First-principles data

luzonite-type InGa3P4 (space group P-43m), (310) surface by r2SCAN+rVV10 => surface energy γ 1.14 J/m²
Pt8In2As (space group P4/mmm), (001) surface, outermost layer a half layer of As, subsurface 2 Pt by r2SCAN => surface energy γ 1.20 J/m²
ScTaGe (space group P4/nmm), (001) surface by r2SCAN => surface energy γ 1.12 J/m²
Ta4NiB (space group P4/mcc), (211) surface, spin-unpolarized by r2SCAN => surface energy γ 2.92 J/m²
Ir5InGa4 (space group P4/mmm), (110) surface, film thickness 4.2 Å by vdW-DF2 (remark: doubtful: it includes the strain energy of another functional's geometry) => surface energy γ 0.98 J/m²
Mn2Au (space group I4/mmm), (110) surface, outermost layer Mn2Au, subsurface Mn2Au by r2SCAN => surface energy γ 1.40 J/m²
SrMoAsO6 (space group P312), (2-1-12) surface, outermost layer O, subsurface O, O and SrMoAs by r2SCAN+U => surface energy γ 0.45 J/m²
Y4AuTe3 (space group Cmmm), (201) surface by r2SCAN+rVV10 => surface energy γ 0.72 J/m²